When bismuth oxide in R3m, no. 160 is calculated with SevenNet-l3i5+D3(BJ) (machine-learned potential), the unit-cell volume (hexagonal axes, 15 atoms) is 294.8 Å³.
We ran r2SCAN+D3(BJ) on Zr4S2Se5Te in P3m1 (remark: doubtful) and found that its cell volume V is 305.1 Å³ and its number of formula units Z is 1.
We ran DFT (r2SCAN) on Cd2SeTe in P3m1 and found that its unit cell volume (4 atoms) is 128.1 Å³.
When BaCaFeH$_{6}$ in F-43m, no. 216 is calculated with SevenNet-0 (machine-learned potential), the unit cell volume is 429.3 Å³ and the number of atoms in the cell is 36.
We ran DFT (r2SCAN) on Ba$_{2}$UMgS$_{6}$ in Fm-3m, no. 225 and found that its conventional cell volume (Z = 4) is 1019 Å³.
When SnZrI$_{6}$ in R-3, no. 148 is calculated with DFT (r2SCAN), the unit cell volume (hexagonal axes) is 987.3 Å³ and the number of formula units Z is 3.
We ran PBE+D3(BJ) on TaReS$_{2}$Se$_{2}$ in P3m1, no. 156 and found that its unit cell volume is 114.7 Å³ and its number of formula units Z is 1.
We ran PBE+U on Na$_{2}$Co$_{5}$Ge$_{4}$O$_{14}$ in P-1, no. 2 and found that its unit cell volume (Z = 1) is 327.5 Å³ and its volume per atom is 13.10 Å³.
When ordered Hf$_{0.2}$Ti$_{0.8}$N in I4/m, no. 87 is calculated with DFT (r2SCAN), the unit cell volume (20 atoms) is 199.9 Å³.
We ran DFT (r2SCAN) on Sc$_{2}$Ni$_{2}$Ge in Immm, no. 71 and found that its unit cell volume (Z = 2) is 156.5 Å³ and its volume per atom is 15.65 Å³.
When RuGa$_{3}$ in P4$_{2}$/mnm, no. 136 is calculated with PET-OMat-S (machine-learned potential), the unit cell volume (Z = 4) is 290.5 Å³.
We ran mBEEF on Ta$_{2}$TiNb$_{3}$ in R-3m, no. 166 and found that its unit cell volume (hexagonal axes) is 317.8 Å³, its number of formula units Z is 3 and its volume per atom is 17.66 Å³.